LiO8 (space group C2) / HSE12s (remark: doubtful: it relaxed to a cell whose proportions differ from the given one's by over 8%) / cell volume V 189.6 Å³ / number of atoms in the cell 18
B2 ScRu (space group Pm-3m) / MACE-MPA-0 (machine-learned potential) / cell volume (2 atoms) 33.29 Å³
PdRu2O4 (space group P1) / r²SCAN / conventional cell volume 83.65 Å³ / number of atoms in the cell 7
MgLu2O4 (space group Imma) / HSE06 / cell volume V (28 atoms) 373.3 Å³ / volume per atom 13.33 Å³
Ba2GaTaO6 (space group P4/mmm) / PBE+rVV10L / conventional cell volume 136.1 Å³ / number of formula units Z 1
AgHF2 (space group R-3m) / SevenNet-0 (machine-learned potential) / unit-cell volume (hexagonal axes) 173.8 Å³ / number of atoms in the cell 12 / volume per atom 14.48 Å³
K2Na2SnO4 (space group C2/m) / PBEsol / cell volume (18 atoms) 286.1 Å³ / volume per atom 15.89 Å³
Sr2V2O7 (space group C2/m) / r²SCAN+D3(BJ) / unit-cell volume 356.9 Å³ / number of formula units Z 2